First-principles data

TiPo<sub>3</sub>O<sub>8</sub> (space group Ia-3, cubic); HSEsol; high-frequency dielectric constant: 5.89; lowest optical phonon frequency at Γ: 60 1/cm; highest zone-centre phonon wavenumber with the longitudinal-optical (LO) correction: 799 1/cm
Li4Cu2Ag3 (space group P-1); r²SCAN; volume: 14.6 Å^3/atom
Sr<sub>3</sub>Ni<sub>2</sub>As<sub>4</sub> (space group C2/m, monoclinic); r²SCAN; average Bader volume per Sr atom: 19.0 Å^3; average Bader volume per Ni atom: 18.3 Å^3; average Bader volume per As atom: 27.4 Å^3
Ra3Mg2As4 (space group C2/m); r²SCAN+rVV10; principal EFG component V<sub>zz</sub> at the Mg site: 0.79 ×10²¹ V/m²; asymmetry parameter of the electric field gradient at Mg: 0.82; unsigned quadrupole coupling constant (QCC) of Mg: 3.80 MHz; highest pure quadrupole resonance frequency of magnesium: 1.04 MHz
AgTeO<sub>2</sub>(NO<sub>3</sub>) (space group Pbcn, orthorhombic); r²SCAN; electron m* (∥ c): 0.65 m_0; electron effective mass along [100]: 2.8 m_0; effective mass of electrons along the crystallographic b axis: 22 m_0
Ga<sub>2</sub>Al<sub>3</sub>PSb<sub>4</sub> (space group C2, monoclinic); PBEsol (remark: doubtful: it relaxed to a cell whose proportions differ from the given one's by over 8%); directionally averaged hole effective mass (harmonic mean): 0.126 m_0
Fe<sub>4</sub>O<sub>3</sub>F<sub>5</sub> (space group Imm2, orthorhombic); r²SCAN+U; E<sub>hull</sub>: 37 meV per atom; density ρ: 4.51 g/cm³
InAlN2 (space group P3m1), -0.5% biaxial strain in the (11-20) plane; evGW0@r²SCAN; theoretical band gap: 2.19 eV; vs observed: Al0.5In0.5N (alloy, wurtzite, P63mc): optical gap 2.56 eV (film, sputtered on sapphire, degenerate n-type 10^20-10^21 cm-3, Burstein-Moss shifted)
BiAuMo<sub>2</sub>O<sub>8</sub>(11-1) (space group C2/m, monoclinic); HSE06, with the vacuum from r²SCAN+rVV10; surface ionisation energy calculated with HSE06: 7.78 eV; depth of the HSE06 conduction band edge below the vacuum level at the most stable surface: 4.98 eV
TaCo<sub>3</sub>In<sub>2</sub> (space group P4/mmm, tetragonal); r²SCAN; plasma frequency ω<sub>p</sub>: 2.97 eV; RMS Fermi velocity: 3.94 ×10⁵ m/s; product of resistivity and mean free path: 23.8 ×10⁻¹⁶ Ω m²; minimum plasma frequency: 1.32 eV; max. plasma freq.: 3.51 eV; ρ<sub>0λ</sub> along the best axis: 17.1 ×10⁻¹⁶ Ω m²
Sr<sub>5</sub>MgO<sub>6</sub> (space group C2/m, monoclinic), +3% biaxial strain parallel to (100); r²SCAN+D3(BJ)-ATM; softest optical mode frequency at q = 0 (negative if unstable): -125.3 1/cm; average high-frequency dielectric constant: 3.534; n<sub>∞</sub> (orientational average): 1.880
Cs3In2I5Br2 (space group I4/mmm); r²SCAN+rVV10; ε<sub>2</sub>^inter(0.5 eV): 5.6; ε<sub>2</sub>^inter(0.75 eV): 0.55; ε<sub>2</sub>^inter(1 eV): 0.00; ε<sub>2</sub>^inter(1.25 eV): 0.00; ε<sub>2</sub>^inter(1.5 eV): 0.00; ε<sub>2</sub>^inter(2 eV): 0.08
Ti<sub>4</sub>AlC<sub>2</sub>Bi (space group P-6m2, hexagonal); r²SCAN; spectral extent of optical hyperbolicity: 0.00 eV; mean imaginary part of the interband dielectric function from 800 to 2500 nm: 35
Nb<sub>2</sub>Br<sub>7</sub>Cl (space group Cm, monoclinic); PBEsol; theoretical band gap: 0.77 eV
Nb<sub>2</sub>V<sub>3</sub>Fe (space group R-3m, rhombohedral), point defect Os<sub>Fe</sub>, on 1 of 4 sublattice sites; LDA (VWN); average DOS within approximately ±0.4 eV of the Fermi level: 1.055 states/eV per atom
Sb<sub>2</sub>(SO<sub>4</sub>)<sub>3</sub> (space group P2<sub>1</sub>/c, monoclinic); r²SCAN; elastic stiffness C11: 77.9 GPa; elastic stiffness C12: -2.7 GPa; elastic stiffness C13: 18.1 GPa; elastic stiffness C22: 53.2 GPa; elastic stiffness C23: 13.6 GPa; elastic stiffness C33: 53.6 GPa
Mg<sub>2</sub>B(10-11) (space group R3m, rhombohedral), outermost layer Mg, subsurface Mg and Mg; r²SCAN; vacuum work function: 3.66 eV
Tl<sub>3</sub>YSc<sub>2</sub>Te<sub>6</sub> (space group C2/m, monoclinic); r²SCAN+rVV10; principal EFG component V<sub>zz</sub> at the Y site: -0.44 ×10²¹ V/m²; asymmetry parameter of the electric field gradient at Y: 0.39; principal EFG component V<sub>zz</sub> at the Sc site: -0.47 ×10²¹ V/m²; asymmetry parameter of the electric field gradient at Sc: 0.44; unsigned quadrupole coupling constant (QCC) of Sc: 2.48 MHz; highest pure quadrupole resonance frequency of scandium: 0.521 MHz
TiAl(101) on SrF2(111) (fluorite structure); r²SCAN+rVV10; interface distance d<sub>int</sub>: 2.01 Å
CeThO<sub>4</sub> (space group P4/mmm, tetragonal); r²SCAN; E<sub>hull</sub>: 9 meV per atom; E<sub>coh</sub>: 7.49 eV per atom; density ρ: 8.60 g/cm³; heat of formation with spin-orbit effects included: -3.950 eV per atom
ScNi<sub>4</sub>Cu (space group F-43m, cubic); r²SCAN; lattice parameter along the a axis: 6.645 Å; density ρ: 7.771 g/cm³; average nearest-neighbour interatomic distance: 2.475 Å
Cr3Rh3S8 (space group P-1); r²SCAN; plasma frequency ω<sub>p</sub>: 1.46 eV; RMS Fermi velocity: 2.12 ×10⁵ m/s; product of resistivity and mean free path: 52.9 ×10⁻¹⁶ Ω m²; minimum plasma frequency: 0.98 eV; max. plasma freq.: 1.86 eV; ρ<sub>0λ</sub> along the best axis: 36.8 ×10⁻¹⁶ Ω m²
Sn<sub>4</sub>P<sub>3</sub> (space group R-3m, rhombohedral); r²SCAN; bulk modulus B: 54 GPa
BaFe<sub>2</sub>As<sub>2</sub> (space group I4/mmm, tetragonal); r²SCAN; formation energy from the elements: -0.68 eV per atom